Simulation summary

According to PBEsol, SrMgSn in Pnma has a lowest q = 0 optical phonon frequency ν_opt (minus sign if imaginary) of 57.95 cm-1, an isotropically averaged linear thermal expansion coefficient (TEC) at 300 K of 16.11 ppm/°C, a Gruneisen gamma at 300 K of 1.378, a heat capacity at constant pressure (300 K) of 73.44 J/(mol K) and an entropy at 298.15 K of 118.35 J/(mol K).

At the r2SCAN level, EuIr4B4 in P42/n shows an E above hull of 0.0 meV/atom, a cohesive energy per atom of 6.74 eV atom⁻¹, a DOS at the Fermi level of 0.63 per eV per atom, a bare electronic specific heat coefficient γ of 13.41 mJ/(mol K²), a theoretical density of 13.8 g/cc and a ΔEf with SOC of -0.565 eV atom⁻¹.

At the PBEsol+DMFT level, NbZrW in Imma shows a coefficient of the T-linear term in the electronic heat capacity of 5.766 mJ/(mol K²).

At the r2SCAN level, BaPdAl3 in I4mm shows an E above hull of 76 meV/atom, a cohesive energy per atom of 3.88 eV atom⁻¹, a DOS at the Fermi level of 0.45 per eV per atom, a bare electronic specific heat coefficient γ of 5.35 mJ/(mol K²) and a theoretical density of 4.81 g/cc.

At the PBEsol+DMFT level, KCaNb2O6 in Cmmm (+4.5% shear strain between [010] and [001]) shows a coefficient of the T-linear term in the electronic heat capacity of 6.31 mJ/(mol K²).

According to r2SCAN, Nb12RhSn3 in Pmmm has an E above hull of 12 meV/atom, a cohesive energy per atom of 6.01 eV atom⁻¹, a DOS at the Fermi level of 0.86 per eV per atom, a bare electronic specific heat coefficient γ of 32.3 mJ/(mol K²), a theoretical density of 8.96 g/cc and a ΔEf with SOC of -0.237 eV atom⁻¹.

According to PBEsol+DMFT, face-centered cubic Ru has a coefficient of the T-linear term in the electronic heat capacity of 3.162 mJ/(mol K²). Experimentally, Ru (A3, P63/mmc) has a Sommerfeld coefficient of 2.8 mJ/(mol K²).

At the r2SCAN level, AsPO5 in P212121 shows a vibrational entropy at 50 K of 2.8 J/(mol K), a vibrational entropy at 100 K of 15.4 J/(mol K), a vibrational entropy at 200 K of 51.8 J/(mol K), a vibrational entropy at 298 K of 88.2 J/(mol K), a vibrational entropy at 600 K of 179.2 J/(mol K) and a vibrational entropy at 1000 K of 259.7 J/(mol K).

According to PET-OMat, harmonic, on a structure that the potential relaxed and DFT didn't, WMoO5 in P-1 has an upper-to-lower edge frequency ratio of the lowest phonon band gap (machine-learning potential, 1 if no gap) of 1, a vibrational zero-point energy calculated with a machine learning force field of 69.3 meV/atom and a vibrational entropy at 298 K by a learned potential of 128.1 J/(mol K).

At the r2SCAN level, HfPt5Zn4 in P4/mmm shows an E above hull of 77 meV/atom, a cohesive energy per atom of 4.76 eV atom⁻¹, a DOS at the Fermi level of 0.39 per eV per atom, a bare electronic specific heat coefficient γ of 9.1 mJ/(mol K²), a theoretical density of 15.76 g/cc and a ΔEf with SOC of -0.669 eV atom⁻¹.

At the r2SCAN level, Am4ZrO10 in R-3m shows an E above hull of 32 meV/atom, a cohesive energy per atom of 6.07 eV atom⁻¹, a DOS at the Fermi level of 0.59 per eV per atom, a bare electronic specific heat coefficient γ of 20.8 mJ/(mol K²), a theoretical density of 10.76 g/cc and a ΔEf with SOC of -3.287 eV atom⁻¹.

At the r2SCAN level, Nb3W2Mo2 in R-3m shows an E above hull of 15 meV/atom, a cohesive energy per atom of 6.73 eV atom⁻¹, a DOS at the Fermi level of 0.47 per eV per atom, a bare electronic specific heat coefficient γ of 7.70 mJ/(mol K²), a theoretical density of 12.02 g/cc and a ΔEf with SOC of -0.081 eV atom⁻¹.

At the r2SCAN level, Sr2Ni16Al in R3m shows an E above hull of 52 meV/atom, a cohesive energy per atom of 4.35 eV atom⁻¹, a DOS at the Fermi level of 0.99 per eV per atom, a bare electronic specific heat coefficient γ of 44.1 mJ/(mol K²) and a theoretical density of 7.71 g/cc.

According to r2SCAN, YGaSn2 in P4/mmm has an E above hull of 80 meV/atom, a cohesive energy per atom of 3.82 eV atom⁻¹, a DOS at the Fermi level of 0.35 per eV per atom, a bare electronic specific heat coefficient γ of 3.28 mJ/(mol K²), a theoretical density of 6.92 g/cc and a ΔEf with SOC of -0.450 eV atom⁻¹.

According to r2SCAN, Sc4ZrO in C2/c has an E above hull of 25 meV/atom, a cohesive energy per atom of 5.16 eV atom⁻¹, a DOS at the Fermi level of 0.92 per eV per atom, a bare electronic specific heat coefficient γ of 12.96 mJ/(mol K²) and a theoretical density of 3.99 g/cc.

According to r2SCAN, ScTiCu4Al2 in P4/mmm has an E above hull of 0.0 meV/atom, a cohesive energy per atom of 4.33 eV atom⁻¹, a DOS at the Fermi level of 0.25 per eV per atom, a bare electronic specific heat coefficient γ of 4.80 mJ/(mol K²) and a theoretical density of 5.97 g/cc.